Calculated properties

According to r2SCAN, Ag3Cu3P2S8 in P1 has an rms deviation of phosphorus atoms from their equilibrium positions along one axis at 0 K of 4.6 pm, an rms deviation of phosphorus atoms from their equilibrium positions along one axis at room temperature of 8.7 pm, an rms deviation of sulfur atoms from their equilibrium positions along one axis at 0 K of 5.2 pm, an rms deviation of sulfur atoms from their equilibrium positions along one axis at room temperature of 10.7 pm, an rms deviation of copper atoms from their equilibrium positions along one axis at 0 K of 5.5 pm and an rms deviation of copper atoms from their equilibrium positions along one axis at room temperature of 13.3 pm. At the r2SCAN level, CdZn7Se8 in F-43m shows an rms deviation of zinc atoms from their equilibrium positions along one axis at 0 K of 4.9 pm, an rms deviation of zinc atoms from their equilibrium positions along one axis at room temperature of 11.4 pm, an rms deviation of selenium atoms from their equilibrium positions along one axis at 0 K of 4.2 pm, an rms deviation of selenium atoms from their equilibrium positions along one axis at room temperature of 9.8 pm, an rms deviation of cadmium atoms from their equilibrium positions along one axis at 0 K of 4.5 pm and an rms deviation of cadmium atoms from their equilibrium positions along one axis at room temperature of 12.4 pm.